DFT results

* B2 MnZn (space group Pm$\bar{3}$m, No. 221): r2SCAN meta-GGA ΔE$_f$ -0.11 eV per atom